DFT results

Task: estimate the r²SCAN-L result for MgTm in Pm-3m.
Answer: unit cell volume 56.07 Å³ and number of formula units Z 1

Task: estimate the SevenNet-0 (machine-learned potential) result for ordered MgSn$_{0.5}$Si$_{0.5}$O$_3$ in R3.
Answer: cell volume V (hexagonal axes) 311.0 Å³, number of atoms in the cell 30 and volume per atom 10.37 Å³